DFT results

1. FeCo3 (space group Pm-3m): r2SCAN cell volume V (4 atoms) 44.27 Å³